When an As atom occupying a Si site in a-Hf₁₈.₁₈Si₁₈.₁₈O₄₅.₄₅N₁₈.₁₈ is calculated with HSE (remark: this method missed its lab check in oxides; a learned potential made the glass; only 3 of 6 sites gave a value), the standard deviation over sites of the vertical level above valence band (charge -1 to 0) is 0.22 eV.
We ran HSE on Si on N's site in amorphous Si3N4 (remark: this method missed its lab check in oxides; a learned potential made the glass; only 2 of 6 sites gave a value) and found that its standard deviation over sites of the vertical level above valence band (charge +1 to +2) is 0.51 eV and its standard deviation over sites of the vertical level above valence band (charge +1 to 0) is 0.07 eV.
We ran HSE on a Bi atom occupying a Si site in a-Si₄₀N₄₀O₂₀ (remark: this method missed its lab check in oxides; a learned potential made the glass; often inside a band) and found that its standard deviation over sites of the vertical level above valence band (charge -1 to -2) is 0.20 eV.
When a P atom occupying an Al site in a-Al₄₂.₈₆O₄₂.₈₆N₁₄.₂₉ is calculated with HSE (remark: this method missed its lab check in oxides; a learned potential made the glass), the standard deviation over sites of the vertical level above valence band (charge +1 to +2) is 0.57 eV, the standard deviation over sites of the vertical level above valence band (charge +1 to 0) is 0.53 eV, the standard deviation over sites of the vertical level above valence band (charge 0 to +1) is 0.39 eV and the standard deviation over sites of the vertical level above valence band (charge -1 to 0) is 0.64 eV.
We ran HSE on Nb on Si's site in amorphous SiO2 (remark: this method missed its lab check; a learned potential made the glass; HSE06 spreads holes too much in silica) and found that its standard deviation over sites of the vertical level above valence band (charge +1 to 0) is 0.17 eV, its standard deviation over sites of the vertical level above valence band (charge 0 to +1) is 0.23 eV and its standard deviation over sites of the vertical level above valence band (charge -1 to 0) is 1.47 eV.
We ran HSE on a Rh atom occupying a Mg site in a-Mg₁₄.₂₉Al₂₈.₅₇O₅₇.₁₄ (remark: this method missed its lab check; a learned potential made the glass; often inside a band) and found that its standard deviation over sites of the vertical level above valence band (charge +1 to +2) is 0.14 eV and its standard deviation over sites of the vertical level above valence band (charge 0 to -1) is 0.22 eV.
We ran HSE on Ti on Si's site in amorphous Si4O5N2 (remark: this method missed its lab check in oxides; a learned potential made the glass; HSE06 spreads holes too much in silica; only 3 of 6 sites gave a value; often inside a band) and found that its standard deviation over sites of the vertical level above valence band (charge -1 to -2) is 0.37 eV.
When a Mo atom occupying a Ga site in a-Ga₄₀O₆₀ is calculated with HSE (remark: this method missed its lab check; a learned potential made the glass; often inside a band), the standard deviation over sites of the vertical level above valence band (charge +2 to +1) is 0.23 eV.
When a P atom occupying an O site in a-Zr₃₃.₃₃O₆₆.₆₇ is calculated with HSE (remark: this method missed its lab check; a learned potential made the glass), the standard deviation over sites of the vertical level above valence band (charge 0 to +1) is 0.75 eV, the standard deviation over sites of the vertical level above valence band (charge 0 to -1) is 0.49 eV and the standard deviation over sites of the vertical level above valence band (charge -1 to 0) is 0.24 eV.
We ran HSE on an interstitial Al atom in a-Hf₃₃.₃₃O₆₆.₆₇ (remark: this method missed its lab check; a learned potential made the glass) and found that its standard deviation over sites of the vertical level above valence band (charge +1 to +2) is 0.47 eV.
We ran HSE on holes trapped by the film itself in amorphous ZrSiO4 (remark: this method missed its lab check; a learned potential made the glass; only 2 of 6 sites gave a value) and found that its standard deviation over sites of the vertical level above valence band (charge +2 to +1) is 0.09 eV.
We ran HSE on a Nb atom occupying a Sc site in a-Sc₄₀O₆₀ (remark: this method missed its lab check; a learned potential made the glass; only 3 of 6 sites gave a value) and found that its standard deviation over sites of the vertical level above valence band (charge -1 to 0) is 0.12 eV.
When an interstitial C atom in a-Hf₁₆.₆₇Si₁₆.₆₇O₆₆.₆₇ is calculated with HSE (remark: this method missed its lab check; a learned potential made the glass), the standard deviation over sites of the vertical level above valence band (charge +3 to +2) is 0.25 eV, the standard deviation over sites of the vertical level above valence band (charge +1 to +2) is 1.08 eV, the standard deviation over sites of the vertical level above valence band (charge +1 to 0) is 0.46 eV, the standard deviation over sites of the vertical level above valence band (charge 0 to +1) is 0.42 eV, the standard deviation over sites of the vertical level above valence band (charge -1 to 0) is 0.51 eV and the standard deviation over sites of the vertical level above valence band (charge -1 to -2) is 0.48 eV.
When an In atom occupying an Al site in a-Al₂₅Si₁₂.₅O₆₂.₅ is calculated with HSE (remark: this method missed its lab check; a learned potential made the glass; HSE06 spreads holes too much in silica; only 3 of 6 sites gave a value), the standard deviation over sites of the vertical level above valence band (charge 0 to -1) is 0.41 eV.